Crystal	Symmetry	Functional	Rigidity modulus [GPa]	Elastic modulus [GPa]	Poisson's ratio ν	ρ_calc [g cm⁻³]	Bulk modulus −V(∂P/∂V) [GPa]	A^U
IrBi4	R-3m	r2SCAN+rVV10	8.8	24.1	0.37	10.7	27.0	1.2